MnSrSi2O6 (C2/c), at 300 K
functional: r2SCAN+U
phononic part of the thermal conductivity: 4.4 W m⁻¹ K⁻¹
lattice thermal conductivity κ_pure of isotopically pure material: 4.4 W m⁻¹ K⁻¹
phonon thermal conductivity κ_ph in grains of size 100 nm: 3.4 W m⁻¹ K⁻¹
phonon thermal diffusivity: 1.8 mm²/s
C_V/V: 2.37 MJ/(m³ K)
heat-capacity-weighted relative anharmonic linewidth (% of phonon frequency): 1.9

C20H19NO4 (P-1)
functional: HSE06+D3(BJ)
computed band gap E_g: 2.65 eV